DFT results

Calculations on pyrochlore dysprosium stannate with r²SCAN shifted to the HSE06 gap yield a direct optical absorption onset E_onset at 10 μm⁻¹ of 5.75 eV, a direct contribution to the absorption coefficient at 589 nm of 0.00 per μm and an ideal solar cell efficiency η (thickness L = 0.5 μm, direct absorption) of 0.0 %. With r²SCAN+rVV10 shifted to the HSE06 gap, we obtain for KInSe [Cmcm, No. 63] a direct optical absorption onset E_onset at 10 μm⁻¹ of 0.74 eV and an ideal solar cell efficiency η (thickness L = 0.5 μm, direct absorption) of 17.6 %. Calculations on KNi(SO4)2 [P-3] with r²SCAN+U shifted to the HSE06 gap yield a direct optical absorption onset E_onset at 10 μm⁻¹ of 1.45 eV and an ideal solar cell efficiency η (thickness L = 0.5 μm, direct absorption) of 28.9 %. Calculations on normal spinel lithium tetrachlorozincate with r²SCAN shifted to the HSE06 gap yield a direct optical absorption onset E_onset at 10 μm⁻¹ of 6.62 eV, a direct contribution to the absorption coefficient at 589 nm of 0.00 per μm and an ideal solar cell efficiency η (thickness L = 0.5 μm, direct absorption) of 0.0 %.